tetragonal SnRuMn<sub>2</sub>(101) slab [I-4m2], terminated by Mn over Ru and, on the other side, terminated by Mn over Sn by r²SCAN => average surface formation energy 1.63 J/m^2, mean direction-averaged surface stress (tensile positive) -0.4 N/m
BiInSe2 [C2/m], (001) surface, ending in half a plane of Se over BiSe and, on the other side, ending in half a plane of Se over In by r2SCAN+rVV10 => average surface formation energy 0.48 J/m^2, mean direction-averaged surface stress (tensile positive) 0.4 N/m
ZrCoIrIn [F-43m], (111) surface, ending in Co over In and, on the other side, ending in Zr over Ir by r²SCAN => average surface formation energy 2.07 J/m^2, mean direction-averaged surface stress (tensile positive) 2.1 N/m
VCr2AlB4 [Pmmm], (100) surface, ending in Cr2B2 over VAlB2 and, on the other side, ending in VAlB2 over Cr2B2 by r²SCAN => average surface formation energy 3.36 J/m^2, mean direction-averaged surface stress (tensile positive) 1.8 N/m
tetragonal BiCa<sub>2</sub>Ba<sub>2</sub>SbS(112) slab [I4mm], terminated by a half layer of Ca over Ba and Sb and, on the other side, terminated by a half layer of Ca over Ba and Bi by r2SCAN+rVV10 => average surface formation energy 0.68 J/m^2, mean direction-averaged surface stress (tensile positive) 0.5 N/m
CdBeTe2 [Pmc21], (100) surface, ending in BeTe over CdTe and, on the other side, ending in CdTe over BeTe by r2SCAN+rVV10 => average surface formation energy 0.36 J/m^2, mean direction-averaged surface stress (tensile positive) 0.3 N/m
orthorhombic GaZn<sub>2</sub>O<sub>2</sub>N(110) slab [Cmc2<sub>1</sub>], terminated by ZnGaON over ZnGaON and, on the other side, terminated by ZnO over ZnO by r²SCAN => average surface formation energy 1.29 J/m^2, energy of occupied surface states above the valence band maximum 0.13 eV, mean direction-averaged surface stress (tensile positive) -0.8 N/m
cubic CuCo<sub>2</sub>S<sub>4</sub> (copper cobalt sulfide) [Fd-3m], (100) slab, terminated by 2 S over 2 Co and, on the other side, terminated by Cu over 2 S by r²SCAN => average surface formation energy 0.90 J/m^2, mean direction-averaged surface stress (tensile positive) -0.3 N/m
monoclinic V<sub>3</sub>TiO<sub>9</sub>(001) slab [C2/c], terminated by O over TiO and, on the other side, terminated by 2 O over V by r²SCAN => average surface formation energy 0.83 J/m^2, mean direction-averaged surface stress (tensile positive) 0.5 N/m
Cu2BeSnSe4 [I-4], (110) surface, ending in Se over CuSn and, on the other side, ending in Se over CuBe by r²SCAN => average surface formation energy 0.50 J/m^2, mean direction-averaged surface stress (tensile positive) 0.6 N/m
monoclinic CuGeSiP<sub>3</sub>(001) slab [Cm], terminated by a half layer of Cu over P by r²SCAN => average surface formation energy 1.05 J/m^2, mean direction-averaged surface stress (tensile positive) 1.4 N/m